DFT results

Crystal	Space group	Functional	Result
calcium gallium sulfide	Cccm, No. 66	DFT-r2SCAN	mean vibrational wavenumber of the Ca sublattice 136 1/cm; mean vibrational wavenumber of the Ga sublattice 184 1/cm; mean vibrational wavenumber of the S sublattice 250 1/cm
Ca7NiIr2O12	R32, No. 155	r²SCAN+U	mean vibrational frequency 301 1/cm; Debye temperature θD from the average phonon frequency 578 K; widest phononic band gap 25 1/cm; energy of zero-point lattice vibrations 56.0 meV/atom; gravimetric heat capacity at constant volume (298 K) 0.493 J/g·K
Sr3PtO6	R-3, No. 148	DFT-r2SCAN	mean vibrational frequency 289 1/cm; Debye temperature θD from the average phonon frequency 555 K; widest phononic band gap 70 1/cm; energy of zero-point lattice vibrations 53.8 meV/atom; gravimetric heat capacity at constant volume (298 K) 0.373 J/g·K
Ca2MnTa2O8	C2/c, No. 15	r²SCAN+U	mean vibrational wavenumber of the Ca sublattice 236 1/cm; mean vibrational wavenumber of the Mn sublattice 165 1/cm; mean vibrational wavenumber of the Ta sublattice 177 1/cm; mean vibrational wavenumber of the O sublattice 437 1/cm
La2MgSiO6	R-3, No. 148	DFT-r2SCAN	mean vibrational wavenumber of the La sublattice 135 1/cm; mean vibrational wavenumber of the Mg sublattice 377 1/cm; mean vibrational wavenumber of the Si sublattice 492 1/cm; mean vibrational wavenumber of the O sublattice 442 1/cm
HoAgTe2	P-421m	r²SCAN+rVV10	mean vibrational wavenumber of the Ag sublattice 69 1/cm; mean vibrational wavenumber of the Ho sublattice 92 1/cm; mean vibrational wavenumber of the Te sublattice 106 1/cm
MgV8O20	Pm, No. 6	r²SCAN+U+rVV10	mean vibrational wavenumber of the Mg sublattice 265 1/cm; mean vibrational wavenumber of the V sublattice 363 1/cm; mean vibrational wavenumber of the O sublattice 444 1/cm
YRhSi	Pnma, No. 62	DFT-r2SCAN	mean vibrational wavenumber of the Y sublattice 149 1/cm; mean vibrational wavenumber of the Rh sublattice 136 1/cm; mean vibrational wavenumber of the Si sublattice 283 1/cm